DFT results

AuKCs$_2$O$_2$ (space group #136) / r2SCAN+SOC / valence spin splitting: 0.00 meV / valence spin splitting coefficient α: 0.00 eV Å / conduction spin splitting: 0.00 meV / conduction spin splitting coefficient α: 0.00 eV Å
Sr2SeS (space group P4/nmm) / r2SCAN+SOC / valence spin splitting: 0.00 meV / valence spin splitting coefficient α: 0.00 eV Å / conduction spin splitting: 0.00 meV / conduction spin splitting coefficient α: 0.00 eV Å